First-principles data

Calculations on amorphous Ge5As27Se68 with r2SCAN+rVV10 (remark: a learned potential made the glass; its conductivities tend to be high) yield a glass-limit thermal conductivity at room temperature from Cahill's formula of 0.25 W m⁻¹ K⁻¹, a high-T Cahill-Watson-Pohl minimum thermal conductivity of 0.25 W m⁻¹ K⁻¹, a longitudinal wave velocity of 2.10 km s⁻¹ and a transverse sound velocity of 1.12 km s⁻¹.
With r2SCAN+rVV10, we obtain for a random alloy of CdS0.364Se0.636 (space group P63mc) an average cadmium–sulfur nearest-neighbour (NN) separation of 2.54 Å and an average cadmium–selenium nearest-neighbour (NN) separation of 2.64 Å.
Calculations on SrRhGa3 (space group P63/mmc) with DFT-r2SCAN yield a ρλ figure of merit along the worst transport axis of 18.2 ×10⁻¹⁶ Ω m².
Calculations on p-type conduction in hexagonal Li8SiO6 (space group P6_3cm) with r2SCAN with spin–orbit coupling (remark: The holes are so heavy that they may hop rather than move in bands, which the calculation assumes) yield a thermopower at room temperature for a doping level of 1e+18 cm⁻³ of 795 μV/K, a thermopower at room temperature for a doping level of 1e+19 cm⁻³ of 597 μV/K, a thermopower at room temperature for a doping level of 1e+20 cm⁻³ of 399 μV/K and a thermopower at room temperature for a doping level of 1e+21 cm⁻³ of 207 μV/K.
Calculations on Fm-3m Pt(111) on Aea2 Si2CN4(100) with r2SCAN+rVV10 with HSE06 band edges (remark: this method failed a lab check: a barrier's change between two metals on one substrate) yield an n-type barrier height of 3.68 eV and a p-type barrier height of 2.08 eV.
With r2SCAN+rVV10, we obtain for monoclinic HfZrO4(001) [ferroelectric hafnia (100)] covered by fcc Ni(100) a minimum interfacial distance of 1.95 Å and an interface dipole Δ of 0.577 eV.
Calculations on orthorhombic Al2Sr3Ge2 (space group Immm) with DFT-r2SCAN yield a resistivity ρ at 300 K of 65.0 μΩ·cm.
With DFT-r2SCAN, we obtain for a (110)-oriented monoclinic BaGe2F6 surface (space group C2/c) (F termination above Ba, from the bulk band edges) a surface electron affinity of 1.08 eV.